Simulation summary

r2SCAN meta-GGA run on 1T-SiTe2, Si 2p, reference: silicon, in space group 227 finished: core-level binding energy referenced to the Fermi level = 99.64 eV, binding energy shift ΔEB = 0.85 eV, core-level shift excluding final-state screening = 1.54 eV, core-hole screening contribution to the binding energy shift = -0.69 eV
r2SCAN meta-GGA run on Nb21S8 (I4/m), Nb 3d core level, reference: niobium, in space group 229 finished: core-level binding energy referenced to the Fermi level = 203.14 eV, binding energy shift ΔEB = 0.84 eV, core-level shift excluding final-state screening = 0.89 eV, core-hole screening contribution to the binding energy shift = -0.05 eV
r2SCAN meta-GGA run on Zr9Se2 (I4_1/amd), Se 3d, reference: 2H-NbSe2, in space group 194 finished: core-level binding energy referenced to the Fermi level = 55.17 eV, binding energy shift ΔEB = 2.07 eV, core-level shift excluding final-state screening = 1.82 eV, core-hole screening contribution to the binding energy shift = 0.25 eV
HSE06 hybrid DFT run on Ta3AlN4 (Pm-3m), Al 2p3/2 finished: core-level binding energy referenced to the Fermi level = 74.91 eV
r2SCAN meta-GGA run on SnZn2Ca5 (I4/mcm), Zn 2p, reference: zinc, in space group 194 finished: core-level binding energy referenced to the Fermi level = 1021.16 eV, binding energy shift ΔEB = -0.64 eV, core-level shift excluding final-state screening = -0.31 eV, core-hole screening contribution to the binding energy shift = -0.33 eV
r2SCAN meta-GGA run on IrRu3O8 (Immm), Ir 4f, reference: iridium, in space group 225 finished: core-level binding energy referenced to the Fermi level = 61.45 eV, binding energy shift ΔEB = 0.65 eV, core-level shift excluding final-state screening = 0.50 eV, core-hole screening contribution to the binding energy shift = 0.15 eV
r2SCAN meta-GGA run on In3Te4 (R-3m), Te 3d, reference: NiTe2, in space group 164 finished: core-level binding energy referenced to the Fermi level = 572.22 eV, binding energy shift ΔEB = -0.40 eV, core-level shift excluding final-state screening = -0.74 eV, core-hole screening contribution to the binding energy shift = 0.34 eV
r2SCAN meta-GGA run on Hf3Te2 (I4/mmm), Hf 4f core level, reference: hafnium, in space group 194 finished: core-level binding energy referenced to the Fermi level = 14.24 eV, binding energy shift ΔEB = 0.04 eV, core-level shift excluding final-state screening = 0.09 eV, core-hole screening contribution to the binding energy shift = -0.05 eV
r2SCAN meta-GGA run on Pd9TaY2 (P4/mmm), Y 3d, reference: yttrium, in space group 194 finished: core-level binding energy referenced to the Fermi level = 155.84 eV, binding energy shift ΔEB = 0.04 eV, core-level shift excluding final-state screening = -0.69 eV, core-hole screening contribution to the binding energy shift = 0.73 eV
r2SCAN meta-GGA run on D019 Co3Mo, Co 2p, reference: CoTe2, in space group 164 finished: core-level binding energy referenced to the Fermi level = 778.31 eV, binding energy shift ΔEB = 0.25 eV, core-level shift excluding final-state screening = 0.63 eV, core-hole screening contribution to the binding energy shift = -0.38 eV
HSE06 hybrid DFT run on rutile TaO2 (P4_2/mnm), O 1s finished: core-level binding energy referenced to the Fermi level = 530.53 eV
r2SCAN meta-GGA run on Pd2YSb (Fm-3m), Pd 3d, reference: palladium, in space group 225 finished: core-level binding energy referenced to the Fermi level = 336.40 eV, binding energy shift ΔEB = 1.32 eV, core-level shift excluding final-state screening = 0.46 eV, core-hole screening contribution to the binding energy shift = 0.86 eV
HSE06 hybrid DFT run on Ir4LaB4 (P4_2/n), Ir 4f7/2 finished: core-level binding energy referenced to the Fermi level = 60.14 eV
r2SCAN meta-GGA run on In4Sb3As (P-43m), In 3d, reference: indium, in space group 139 finished: core-level binding energy referenced to the Fermi level = 444.04 eV, binding energy shift ΔEB = 0.14 eV, core-level shift excluding final-state screening = -0.12 eV, core-hole screening contribution to the binding energy shift = 0.26 eV